Computed values

r2SCAN predicts that rhombohedral PtZnBa3O6 (R-3c) has a ⟨V_Bader⟩(Ba) of 22.6 Å³, a ⟨V_Bader⟩(Zn) of 10.9 Å³, a ⟨V_Bader⟩(Pt) of 12.2 Å³ and a ⟨V_Bader⟩(O) of 13.2 Å³.